DFT results

Y$_{3}$ScIr$_{4}$ (P4/mmm, tetragonal) | r2SCAN | E above hull: 20 meV per atom | cohesive energy: 6.52 eV per atom | density of states at the Fermi level: 0.28 per eV per atom | bare Sommerfeld coefficient: 5.36 mJ/(mol K²) | ρ: 11.78 g/cm3 | formation energy with SOC: -0.882 eV per atom